LAK gives B2 RuAl (space group #221) a conventional cell volume of 27.11 Å³ and a number of atoms in the cell of 2.
PBEsol predicts that Hg4SeTe3 (space group #121) has a conventional cell volume of 528.0 Å³, a number of formula units Z of 2 and a volume per atom of 33.00 Å³.
PBEsol predicts that TiTaO4 (space group #14) has a conventional cell volume of 264.4 Å³ and a number of atoms in the cell of 24.
PBE+D3 predicts that B1 GaN has a conventional cell volume (8 atoms) of 76.26 Å³.
PBE+D3 predicts that ZrTe3O8 (space group #206) has a conventional cell volume (Z = 8) of 1432 Å³.
rev-vdW-DF2 gives NbS2 (space group #166) a conventional cell volume (hexagonal axes, Z = 3) of 176.7 Å³.
PBE predicts that YGaO3 (space group #194) has a conventional cell volume of 127.2 Å³, a number of atoms in the cell of 10 and a volume per atom of 12.72 Å³.
r2SCAN gives Na2SrLa2ZrTi2O11 (space group P4bm) a conventional cell volume (Z = 2) of 511.1 Å³.
SevenNet-0 (machine-learned potential) gives TiFeCoSi (space group P4222) a conventional cell volume (16 atoms) of 186.0 Å³.
BEEF-vdW gives Cu3O (space group P-31m) a conventional cell volume of 91.90 Å³ and a number of atoms in the cell of 8.
r2SCAN gives SrYAgSeTe2 (space group #63) a conventional cell volume of 698.4 Å³ and a number of atoms in the cell of 24.
r2SCAN predicts that CrMnAs (space group #166) has a conventional cell volume (hexagonal axes, 18 atoms) of 319.0 Å³ and a volume per atom of 17.72 Å³.
PBEsol predicts that Na2In2SeTe3 (space group #5) has a conventional cell volume of 566.2 Å³ and a number of atoms in the cell of 16.
HSE03 gives ScAu4Zn (space group P-1) a conventional cell volume of 105.7 Å³ and a number of formula units Z of 1.
r2SCAN predicts that TaMn4Pt (space group F-43m) has a conventional cell volume (Z = 4) of 328.6 Å³ and a volume per atom of 13.69 Å³.
MACE-MPA-0 (machine-learned potential) predicts that WAs (space group #109) has a conventional cell volume of 128.2 Å³, a number of formula units Z of 4 and a volume per atom of 16.03 Å³.